First-principles data

When hexagonal Ba3 C3 Ir1 N3 in P63/m, no. 176 is calculated with r²SCAN, the Ba-projected mean phonon frequency is 87 cm⁻¹, the Ir-projected mean phonon frequency is 131 cm⁻¹, the C-projected mean phonon frequency is 716 cm⁻¹ and the N-projected mean phonon frequency is 490 cm⁻¹.

When rhombohedral As2 Ca1 Ga2 in R-3m, no. 166 is calculated with r²SCAN, the Ca-projected mean phonon frequency is 163 cm⁻¹, the Ga-projected mean phonon frequency is 160 cm⁻¹ and the As-projected mean phonon frequency is 162 cm⁻¹.